Formula & Space group & Case & Method & Remark & Result \\
\hline
Y$_{6}$TeO$_{12}$ & R$\bar{3}$ & tellurium-on-yttrium antisite defect & r²SCAN with HSE06 band edges & further charges may be stable & free-to-bound emission linewidth at room temperature (electron capture in charge state +2) 0.70 eV \\
LaZnPO & P4/nmm & - & r²SCAN+SOC & The undoped crystal's own electrons and holes change the coefficient by 10 μV/K or more up to 10¹⁸ per cm³ at 900 K, and the second set's often at heavier doping and lower temperature too. Those values hang on the gap, and on giving electrons and holes the same relaxation time. r2SCAN usually makes a gap too narrow. HSE06 gives these bands a gap of 1.40 eV & thermopower S (undoped, T = 600 K) -298 uV/K; thermopower S (undoped, T = 900 K) -200 uV/K \\
ordered In$_{0.6}$Al$_{0.4}$P$_{0.8}$Sb$_{0.2}$ & Imm2 & [100] axis strained uniaxially by +0.8% & PBEsol & - & E$_{strain}$ 0.449 meV atom⁻¹; σ (uniaxial, tension positive) 0.721 GPa \\
Ca$_{2}$Cr$_{2}$O$_{5}$ & Cm & cobalt substitutional on chromium (4-fold site), 1 out of 8 & r²SCAN+rVV10 & not the ground state & total magnetization of the cell 23 μ_B; maximum local spin moment 2.502 μ_B \\
MnFeAl$_{2}$ & I4/mmm & (001)-oriented surface, MnFe termination above 2 Al & r²SCAN & - & vacuum work function 4.13 eV \\
CoAgAl$_{2}$ & P4/mmm & - & r²SCAN+SOC & - & orbital contribution to the Co magnetic moment with spins oriented along the c axis 0.022 μ_B \\
Ca$_{5}$Bi$_{3}$Ti$_{3}$Ta$_{5}$O$_{28}$ & P1 & - & HSE06 & - & calculated band gap 3.33 eV \\
GdLiFr2At6 & Fm-3m & - & r²SCAN+rVV10 & - & average Bader volume per Fr atom 48.0 Å3; average Bader volume per Li atom 4.2 Å3; average Bader volume per Gd atom 18.8 Å3; average Bader volume per At atom 56.9 Å3 \\
P2WO6 & C2/m & - & PBEsol & doubtful & directional harmonic mean hole mass ⟨1/m$_{h}$*⟩⁻¹ 2.100 m_e \\
Y2ScAlO & P4/mmm & - & r²SCAN & - & mean net atomic charge of Y from Bader analysis 1.33 e; mean net atomic charge of Sc from Bader analysis 1.21 e; mean net atomic charge of Al from Bader analysis -2.26 e; mean net atomic charge of O from Bader analysis -1.60 e \\
TaV$_{2}$Mo$_{2}$ & R$\bar{3}$m & - & r²SCAN & - & density of states at the Fermi level 0.80 per eV per atom \\
K3Ce2PuTe6 & C2/m & - & HSE06 & - & calculated band gap 1.89 eV \\
Zr3Ni4Si2 & P-62m & - & r²SCAN & metallic, and in good metals electrons carry most of the heat & B/G 2.43; longitudinal wave velocity 6.09 km/s; transverse elastic wave velocity v$_{t}$ 3.14 km/s; average sound speed v$_{avg}$ 3.52 km/s; Debye temperature (Θ$_{D}$) 427 K; κ$_{min}$ 1.1 W/mK \\
K$_{2}$Na$_{3}$TlBr$_{6}$ & C2/m & - & r²SCAN shifted to the HSE06 gap+SOC & - & direct absorption onset at α = 1 μm⁻¹ 4.24 eV; calculated optical absorption onset relative to E$_{g}$ 0.16 eV; direct absorption onset at α = 10 μm⁻¹ 4.49 eV; direct optical absorption coefficient α at λ = 589 nm 0.00 per μm; theoretical maximum power conversion efficiency of a 0.5 μm thick solar cell from direct absorption 0.0 % \\
Ba4GaBi & C2/c & - & HSE06 & - & calculated band gap 0.00 eV \\
potassium oxopentachlororhenate(V) & Pnma & (011)-oriented surface, KCl termination above Cl and O & r²SCAN+rVV10 & - & calculated surface band gap 1.03 eV \\
ThBa3F10 & Cmcm & - & r²SCAN & - & distance to the convex hull 0.0 meV atom⁻¹; cohesive energy 5.79 eV per atom; crystal density 5.76 g/cm³; E$_{form}$ (SOC) -4.298 eV per atom \\
BaSc$_{2}$Se$_{4}$O$_{12}$ & P$\bar{1}$ & neutral interstitial scandium, 38-atom supercell & HSE06 & doubtful & calculated largest energy gap near the Fermi level 1.331 eV \\
ordered Cs$_{0.5}$Na$_{0.5}$NbO$_{3}$ & Pm & - & MACE-MPA-0 (machine-learned potential) & without LO-TO splitting & highest-frequency Γ mode without LO–TO splitting 829 1/cm \\
MoRu$_{3}$ & Pmm2 & - & BLYP & - & calculated band gap 0.00 eV \\
C8H5BrN4 & P-1 & at 3 GPa & rVV10 & - & mean atomic volume 9.8 Å3/atom \\
PbTe & P63/mmc & -1% uniaxial strain along [0001] & r²SCAN & - & median optical transition energy E$_{med}$ 2.668 eV; E$_{strain}$ 0.535 meV atom⁻¹; σ (uniaxial, tension positive) -0.490 GPa \\
NbPt12Zn3 & P4/mmm & Al substituting for Pt (site 1 of 5), 1 in 24 & PBEsol & - & energy of substitution -0.16 eV \\
Rb$_{3}$NdBi$_{2}$Se$_{6}$ & C2/m & - & r²SCAN+rVV10 & - & mean net atomic charge of Rb from Bader analysis 0.79 e; mean net atomic charge of Nd from Bader analysis 1.89 e; mean net atomic charge of Bi from Bader analysis 1.20 e; mean net atomic charge of Se from Bader analysis -1.11 e \\
glassy Sb$_{59}$Te$_{28}$Si$_{8}$Se$_{5}$ & - & - & r²SCAN+rVV10 & a learned potential made the glass & c$_{v}$ (harmonic, 500 K) 0.216 J/(g K); c$_{v}$ (harmonic, 600 K) 0.217 J/(g K) \\
SmCuSn & P6$_{3}$mc & - & r²SCAN & - & number of electrons in occupied 5d states per Sm atom 2.3; occupied Sm 5d band center relative to the Fermi level -2.52 eV; number of electrons in occupied 3d states per Cu atom 9.7; occupied Cu 3d band center relative to the Fermi level -3.29 eV; number of electrons in occupied 5s states per Sn atom 1.4; occupied Sn 5s band center relative to the Fermi level -7.86 eV \\
Sc$_{3}$RuIn$_{3}$Ge$_{2}$ & P$\bar{6}$2m & - & r²SCAN & - & Ru NQCC (absolute value) 45.7 MHz; max. NQR freq. (Ru) 13.7 MHz; EFG tensor eigenvalue V$_{zz}$ for In -15.8 ×10²¹ V/m²; η$_{Q}$(In) 0.43; In NQCC (absolute value) 294 MHz; max. NQR freq. (In) 48.3 MHz \\
AgSn$_{4}$Se$_{5}$ & I4/m & - & PBEsol & - & ΔH$_{f}$ -0.37 eV per atom \\
BaAuAs & P6$_{3}$/mmc & (0001)-oriented surface, a half-occupied layer of Ba termination above AuAs & r²SCAN+rVV10 & - & E$_{surf}$ 1.03 J m⁻² \\
Y$_{6}$SnS$_{5}$ & C2/m & - & r²SCAN & - & spectral reflectance R(λ) at 450 nm 32 %; spectral reflectance R(λ) at 550 nm 30 %; spectral reflectance R(λ) at 633 nm 27 %; spectral reflectance R(λ) at 650 nm 27 % \\
BaCa2Zn2 & Cmmm & - & r²SCAN & - & mean atomic volume 33.6 Å3/atom \\
Hf$_{2}$Pt$_{2}$AlSb & I$\bar{4}$2d & - & r²SCAN & - & directional harmonic mean hole mass ⟨1/m$_{h}$*⟩⁻¹ 0.527 m_e \\